Simulation summary

r2SCAN gives monoclinic CaHf3Zr2N6 (C2/m) a DOS(EF) (with SOC) of 0.19 per eV per atom and an atomisation energy per atom including spin-orbit effects of 6.89 eV per atom.

r2SCAN+rVV10 gives triclinic CrTa2Te6 (P-1) a DOS(EF) (with SOC) of 0.27 per eV per atom.